Computed values

crystal & symmetry & functional & result & experiment \\
\hline
Rb4Pt2AsP & Amm2 & r2SCAN+rVV10 & energy above the convex hull 15 meV atom⁻¹; E$_{coh}$ 3.30 eV per atom; density of states at the Fermi level 0.19 per eV per atom; unrenormalized Sommerfeld coefficient γ$_0$ 3.68 mJ/(mol K²); density 6.07 g cm⁻³; SOC-corrected formation energy -0.509 eV per atom & - \\
tetragonal AlCu$_8$ & I4/mmm, no. 139 & r2SCAN & energy above the convex hull 6 meV atom⁻¹; E$_{coh}$ 3.95 eV per atom; density of states at the Fermi level 0.30 per eV per atom; unrenormalized Sommerfeld coefficient γ$_0$ 6.48 mJ/(mol K²); density 8.43 g cm⁻³ & - \\
rhombohedral In$_3$MgSn$_3$ & R$\bar{3}$, no. 148 & r2SCAN & energy above the convex hull 120 meV atom⁻¹; E$_{coh}$ 2.61 eV per atom; density of states at the Fermi level 0.48 per eV per atom; unrenormalized Sommerfeld coefficient γ$_0$ 7.91 mJ/(mol K²); density 6.65 g cm⁻³; SOC-corrected formation energy 0.067 eV per atom & - \\
orthorhombic CuIrTi$_2$ & Cmcm, no. 63 & r2SCAN & energy above the convex hull 10 meV atom⁻¹; E$_{coh}$ 5.67 eV per atom; density of states at the Fermi level 0.56 per eV per atom; unrenormalized Sommerfeld coefficient γ$_0$ 5.28 mJ/(mol K²); density 10.01 g cm⁻³; SOC-corrected formation energy -0.578 eV per atom & - \\
monoclinic PdRhZr & Cm, no. 8 & r2SCAN & energy above the convex hull 51 meV atom⁻¹; E$_{coh}$ 5.89 eV per atom; density of states at the Fermi level 0.42 per eV per atom; unrenormalized Sommerfeld coefficient γ$_0$ 2.97 mJ/(mol K²); density 10.1 g cm⁻³ & - \\
tetragonal AgBi$_2$Sc & P4/nmm, no. 129 & r2SCAN+rVV10 & energy above the convex hull 110 meV atom⁻¹; E$_{coh}$ 3.44 eV per atom; density of states at the Fermi level 0.30 per eV per atom; unrenormalized Sommerfeld coefficient γ$_0$ 2.84 mJ/(mol K²); density 9.76 g cm⁻³; SOC-corrected formation energy -0.295 eV per atom & - \\
triclinic Cu$_2$Mg$_7$O$_9$ & P$\bar{1}$, no. 2 & r2SCAN & heat capacity at 50 K and constant volume 18 J/(mol K); heat capacity at 100 K and constant volume 97 J/(mol K); heat capacity at 200 K and constant volume 259 J/(mol K); heat capacity at 298 K and constant volume 342 J/(mol K); heat capacity at 600 K and constant volume 418 J/(mol K); heat capacity at 1000 K and constant volume 437 J/(mol K) & - \\
monoclinic Li$_2$PaS$_4$Sc & P2/m, no. 10 & r2SCAN & energy above the convex hull 53 meV atom⁻¹; E$_{coh}$ 5.01 eV per atom; density of states at the Fermi level 0.38 per eV per atom; unrenormalized Sommerfeld coefficient γ$_0$ 7.04 mJ/(mol K²); density 4.49 g cm⁻³; SOC-corrected formation energy -1.837 eV per atom & - \\
tetragonal Li$_3$NbO$_4$ & I$\bar{4}$2m, no. 121 & r2SCAN, quasi-harmonic to first order, at constant pressure, with the electrons' part, if any & r2SCAN-calculated heat capacity Cp at room temperature 148.0 J/(mol K) & - \\
rhombohedral BiLa$_3$S$_6$ & R$\bar{3}$, no. 148 & r2SCAN+rVV10 & heat capacity at 50 K and constant volume 80 J/(mol K); heat capacity at 100 K and constant volume 160 J/(mol K); heat capacity at 200 K and constant volume 218 J/(mol K); heat capacity at 298 K and constant volume 234 J/(mol K); heat capacity at 600 K and constant volume 246 J/(mol K); heat capacity at 1000 K and constant volume 248 J/(mol K) & - \\
Cd3Zn2TeSe4 & Imm2 & r2SCAN+rVV10 & lattice vibrational entropy at 50 K 78 J/(mol K); lattice vibrational entropy at 100 K 178 J/(mol K); lattice vibrational entropy at 200 K 323 J/(mol K); lattice vibrational entropy at 298 K 417 J/(mol K); lattice vibrational entropy at 600 K 587 J/(mol K); lattice vibrational entropy at 1000 K 714 J/(mol K) & - \\
rhombohedral MgN$_5$SrYZr$_2$ & R3m, no. 160 & a learned potential, quasi-harmonic to first order, at constant pressure, without any electrons' part, on a structure that the potential relaxed and DFT didn't & constant-pressure heat capacity at room temperature from a machine-learning potential 202 J/(mol K) & - \\
In6ReO12 & R-3 & r2SCAN & heat capacity at 50 K and constant volume 72 J/(mol K); heat capacity at 100 K and constant volume 169 J/(mol K); heat capacity at 200 K and constant volume 304 J/(mol K); heat capacity at 298 K and constant volume 374 J/(mol K); heat capacity at 600 K and constant volume 443 J/(mol K); heat capacity at 1000 K and constant volume 462 J/(mol K) & - \\
monoclinic Nb$_5$Ti & C2/m, no. 12 & r2SCAN & energy above the convex hull 15 meV atom⁻¹; E$_{coh}$ 6.13 eV per atom; density of states at the Fermi level 1.56 per eV per atom; unrenormalized Sommerfeld coefficient γ$_0$ 22.08 mJ/(mol K²); density 7.94 g cm⁻³ & - \\
tetragonal SiYZn$_3$ & I4mm, no. 107 & r2SCAN & energy above the convex hull 0.0 meV atom⁻¹; E$_{coh}$ 3.11 eV per atom; density of states at the Fermi level 0.18 per eV per atom; unrenormalized Sommerfeld coefficient γ$_0$ 2.10 mJ/(mol K²); density 6.06 g cm⁻³ & - \\
V6O13 & C2/m & r2SCAN & energy above the convex hull 0.0 meV atom⁻¹; E$_{coh}$ 6.01 eV per atom; density of states at the Fermi level 0.23 per eV per atom; unrenormalized Sommerfeld coefficient γ$_0$ 10.5 mJ/(mol K²); density 3.95 g cm⁻³ & density = 3.91 g/cm³ \\